| Crystal | Symmetry | Theory | Remark | Total magnetic moment [μB per formula unit] |
|---|---|---|---|---|
| cesium tetrathiotungstate (Cs2WS4) | Cmc2_1, #36 | r²SCAN+rVV10 | - | 0.00 |
| vanadium dioxide (VO2) | Pnma, #62 | revTPSS | - | 1.00 |
| K2ZnSiO4 | I-4 | r²SCAN+U | - | 0.00 |
| Co2 Ni2 Pd1 Pt3 | Amm2, #38 | rVV10 | another spin order may be lower | 6.50 |
| copper germanate (CuGeO3) | Pnma, #62 | r²SCAN+U | - | 0.00 |
| MnSn3(PO4)4 | Pm | r²SCAN+U | - | 0.00 |
| S3 Se1 V1 W1 | R3m, #160 | rev-vdW-DF2 | another spin order may be lower | 0.78 |
| Ba1 Mg1 O5 Y2 | Immm, #71 | r2SCAN meta-GGA | - | 0.00 |
| SrCo2Ge2 | I4/mmm | DFT (PBE) | - | 0.00 |
| Cs8Ta7ReSi8S40 | P1 | HSEsol | the magnetic order is undecided | 2.00 |
| Al5 Ca1 P3 | P2_1/c, #14 | r2SCAN meta-GGA | - | 0.00 |
| CaPd5C3 | P1 | r2SCAN meta-GGA | - | 0.00 |
| O4 Rb1 V2 | I4/mmm, #139 | r2SCAN meta-GGA | - | 0.00 |
| La2FeTiSiN3 | P21/m | r2SCAN meta-GGA | - | 0.00 |
| Ga3 Ir1 Ni1 | P3m1, #156 | r²SCAN+rVV10 | - | 0.00 |
| Co2 Cu1 I2 P2 | F-43m, #216 | DFT (PBE) | another spin order may be lower | 1.00 |
| MnPt3 | P4/mmm | optB88-vdW+SOC | - | 0.00 |
| trinickel aluminide (Ni3Al) | P-6m2, #187 | LAK | another spin order may be lower | 1.72 |
| Ca1 Cs1 Li1 S2 | I-4m2, #119 | r2SCAN meta-GGA | - | 0.00 |
| Mo1 N3 Na3 | Cc, #9 | r2SCAN meta-GGA | - | 0.00 |
| S6 Sc5 | C2/m, #12 | r²SCAN+rVV10 | - | 0.00 |
| Al2 Co1 Cu2 Ru1 | Fmm2, #42 | r2SCAN meta-GGA | another spin order may be lower | 2.85 |
| Al1 Au1 Pd6 | Cmcm, #63 | r2SCAN meta-GGA | - | 0.00 |
| Cd7 Ge1 Si1 Te31 Zn24 | R3m, #160 | r2SCAN meta-GGA | - | 0.00 |
| Co2Sn13 | P-1 | r2SCAN meta-GGA | - | 0.00 |
| C1 Dy2 N2 O2 | P-3m1, #164 | r²SCAN+rVV10 | 4f moments left out | 0.00 |
| cobalt monogermanide (CoGe) | Pm-3m, #221 | AM05 | - | 0.61 |
| C14 MoBe2 | - | DFT (PBEsol) | - | 0.00 |
| URh2Ge2 | I4/mmm | HISS | - | 0.00 |
| Au1 Cd1 | Cmcm, #63 | r2SCAN meta-GGA | - | 0.00 |
| Ca2 S1 Te2 Zn1 | Cmc2_1, #36 | HSE06 hybrid DFT | - | 0.00 |
| Hg4 O4 Si1 | P4_2/mmc, #131 | r²SCAN+rVV10 | - | 0.00 |